DFT results

## a-SiO2/largely crystalline HfO2 with a dipole layer of mixed oxide, 75% Sr plus 25% Te
r2SCAN with HSE06's opening results
remark: a learned potential made the glass
theoretical slab gap: 4.440 eV

## La3Zr2TaN6 (space group C2/m)
DFT (r2SCAN) results
states at the Fermi level: 0.30 per eV per atom

## TiK2HF7 (space group #11)
DFT (r2SCAN) results
energy above hull: 0.0 meV/atom
cohesive energy: 4.55 eV/atom
density: 2.71 g/cm³

## Ge4Si11C (space group #6)
MN15-L results
density of states within about 0.4 eV of the Fermi level: 0.043 states/eV per atom

## SnHgCuAgTe4 (space group #82), +1.5% [100] uniaxial strain
SevenNet-0 (machine-learned potential) results
volume: 33.0 Å³ per atom

## Mg4TeSe3 (space group #221), under biaxial strain of +2% in the (111) plane, other dimensions fixed
mBEEF results
theoretical band gap: 1.71 eV

## InNi12Sb3 (space group #123), Sb-121 Moessbauer spectrometry
DFT (r2SCAN) results
mean isomer shift against InSb: 2.97 mm/s

## Co5MoTi6 (space group #71)
DFT (r2SCAN) results
volume: 13.7 Å³ per atom